DFT results

- FeMnCeB6 (Pmmm): DFT (r2SCAN) atomic volume 9.1 Å³/atom
- In3Hf5 (Cmmm), neutral boron at an interstitial site (B_i), 32 atoms per supercell: DFT (r2SCAN) maximum host-atom displacement Δr_max 0.125 Å
- CaLa2MgFe (P4/mmm): DFT (r2SCAN) (remark: With all its spins parallel, the crystal lies 14 meV per spin above this order in r2SCAN, which is far less than in the model. So its spins don't follow the model, and none of these values can be relied on) Néel temperature 257 K, magnetic transition temperature from mean-field theory (MFT) 326 K, Weiss constant θ 33 K, magnon energy bandwidth 191 meV, maximum spin-wave velocity 87 km/s, minimum magnon velocity v_min 56 km/s
- C32H26N2O4 (P-1): HSE06+D3(BJ) (remark: doubtful: the cell isn't fully relaxed) calculated bandgap 1.50 eV
- Ni3Pd4Cu2 (C2/m): DFT (r2SCAN) magnetisation μ_0M 0.36 T, spin polarisation at the Fermi level -65 %
- WAg4O5 (I4/m), +2% (001) biaxial strain: hybrid DFT (HSE06) calculated lowest direct band-gap energy E_dir 0.997 eV
- AgSiTe2 (P4/nmm): r2SCAN+rVV10 calculated bandgap 0.00 eV
- Hf3GeCN (P-3m1), nitrogen-site oxygen (ON), 25% O-doped: optPBE-vdW density of states N(E) averaged over approximately E_F ± 0.4 eV 0.334 states/eV per atom